DFT results

Crystal, Symmetry, Functional, Lowest optical phonon frequency [cm^-1], Highest zone-centre vibrational frequency including the LO shift [cm^-1], Total width of the hyperbolic bands [cm^-1], Frequency of the softest polar mode [cm^-1]
SrIn2O4 (strontium indate), "Pnma, no. 62", r²SCAN+rVV10, 73, 614, 170, 104